trigonal CaI2(0001) grown on trigonal La2O3(0001) by r²SCAN+rVV10 with HSE06 band edges → valence offset (film less substrate) -0.61 eV, conduction offset (film less substrate) -1.61 eV